DFT (r2SCAN) predicts that Cr2MnNi9 [P4/mmm] has a L* of 84, a CIELAB a* (+ red, − green) of -5, a color parameter b* of 1 and a chroma C* of 5.
r2SCAN+rVV10 gives hexagonal Ge₂Sb₂Te₅ a −ε1/ε2 at 633 nm of 0.10, a solar absorptivity of the opaque material of 33 %, a fraction of daylight transmitted by a 10-nm-thick film of 9 %, a width of the hyperbolic region of 0.00 eV and an interband ε2 averaged over 800–2500 nm of 39.